First-principles data

Formula & Method & Result \\
\hline
PtO2 on WSi2N4 & HSE06 with r²SCAN's spin-orbit shift & calculated bandgap of WSi$_2$N$_4$ 2.730 eV; calculated bandgap of PtO$_2$ 3.429 eV \\
PdS$_2$/HfS$_2$ vdW heterojunction & HSE06 with r²SCAN's spin-orbit shift & calculated bandgap of HfS$_2$ 2.01 eV; calculated bandgap of PdS$_2$ 2.21 eV \\
SbI$_3$/phosphorene vdW heterojunction & HSE06 with r²SCAN's spin-orbit shift & calculated bandgap of phosphorene 1.554 eV; calculated bandgap of SbI$_3$ 2.416 eV \\
Mo0.25W0.75Se2 on PtSe2 & HSE06 with r²SCAN's spin-orbit shift & calculated bandgap of PtSe$_2$ 1.741 eV; calculated bandgap of Mo$_{0.25}$W$_{0.75}$Se$_2$ 1.741 eV \\
MgPSe$_3$/WSi$_2$N$_4$ vdW heterojunction & HSE06 with r²SCAN's spin-orbit shift & calculated bandgap of WSi$_2$N$_4$ 2.730 eV; calculated bandgap of MgPSe$_3$ 3.039 eV \\
MgBr$_2$/BiClTe vdW heterojunction & HSE06 with r²SCAN's spin-orbit shift & calculated bandgap of BiClTe 1.54 eV; calculated bandgap of MgBr$_2$ 5.90 eV \\